First-principles data

When CsSn3SiB7N7F11 (P1) is calculated with HSE06, the cell volume V is 981.0 Å³, the number of formula units Z is 2 and the volume per atom is 16.35 Å³.